Calculated properties

SnMoS4 in Cm, #8 / r²SCAN+rVV10+SOC / cell volume V (Z = 2) 246.5 Å³ / volume per atom 20.54 Å³